Simulation summary

| Crystal | Symmetry | Theory | Result |
|---|---|---|---|
| Y6TaO12 | R-3 | r2SCAN | conventional cell volume (hexagonal axes, 57 atoms) 771.8 Å³; volume per atom 13.54 Å³ |
| Sc3Al5N8 | Pm | SevenNet-0 (machine-learned potential) | unit cell volume 192.5 Å³; number of atoms in the cell 16 |
| MgZn4 | I4/m | MACE-MPA-0 (machine-learned potential) | cell volume V 161.3 Å³; number of formula units Z 2; volume per atom 16.13 Å³ |
| Pb2ZnS2Se | Cmc21 | PET-OMAD-S (machine-learned potential) | volume of the conventional unit cell (Z = 4) 667.4 Å³ |
| Ra4ZrSe6 | R-3c | r²SCAN+rVV10 | unit cell volume (hexagonal axes, 66 atoms) 2229 Å³ |
| Ge4SSe2Te | P2/m | vdW-DF3-opt1 | unit-cell volume 179.4 Å³; number of formula units Z 1 |
| Fe2Pt3Pd3 | P-4m2 | PET-OMat-S (machine-learned potential) | cell volume V 118.2 Å³; number of atoms in the cell 8 |
| Sb4O2TeSeS2 | Cm | HSE06+D3 | volume of the conventional unit cell 450.6 Å³; number of formula units Z 2 |
| HfRhAgSn | F-43m | MACE-MPA-0 (machine-learned potential) | cell volume 293.5 Å³; number of atoms in the cell 16; volume per atom 18.34 Å³ |
| RbGeBr3 | Pc | r²SCAN+rVV10 | conventional cell volume (10 atoms) 338.9 Å³; volume per atom 33.89 Å³ |
| NbVMo2B4 | Amm2 | PBEsol | unit cell volume (16 atoms) 161.8 Å³ |
| SrNiSi2O6 | C2/c | PBE | unit cell volume 472.7 Å³; number of atoms in the cell 40 |
| MgAg2SnTe4 | Fmm2 | PBEsol | volume of the unit cell 1046 Å³; number of formula units Z 4 |
| CuMoTe2S6 | Pm | r²SCAN+rVV10 | unit-cell volume 1466 Å³; number of formula units Z 6 |
| LaVN2 | C2 | r2SCAN | volume of the unit cell (Z = 6) 361.4 Å³; volume per atom 15.06 Å³ |
| Ca2Ag2Sn2Te5 | P3m1 | r2SCAN | cell volume V (11 atoms) 334.1 Å³; volume per atom 30.37 Å³ |